compound  system  method  remark  formation energy E_f of the defect with charge +2 for a Fermi level at the top of the valence band [eV]  formation energy E_f of the defect with charge +1 for a Fermi level at the top of the valence band [eV]  formation energy E_f of the defect with charge 0 for a Fermi level at the top of the valence band [eV]  formation energy E_f of the defect with charge -1 for a Fermi level at the top of the valence band [eV]
pyrope (Al2Mg3Si3O12)  substitutional Mn impurity at the Mg site (Mn_Mg), at the chemical potential limit most favorable to the defect  r2SCAN with HSE06 band edges  Its formation energy is below zero at every Fermi level, so either the crystal takes up this defect in bulk, or a competing phase that would limit it isn't listed  -3.13  -2.33  -0.20  7.08